Calculated properties

DFT-r2SCAN predicts that Ti$_8$Ga$_8$O$_{27}$S in P1 (gap: HSE06, wavelength: 589, thickness: 500) has a calculated Kane energy of the transition across the least direct gap of 0.08 eV. r2SCAN+U predicts that trirutile WV$_2$O$_6$ has a calculated Kane energy of the transition across the least direct gap of 0.00 eV, a calculated height of the onset of absorption above the band gap of 0.13 eV, a birefringence at 589 nm of 1.957 and a refractive index at 589 nm of 3.20.